[HSE06 hybrid DFT] NaCuF4 (space group P21/c): computed band gap = 3.7 eV
[DFT (PBEsol)] C14 V₂Ta: computed band gap = 0.0 eV [lab value: band gap 0 eV (C14, a metal, no gap)]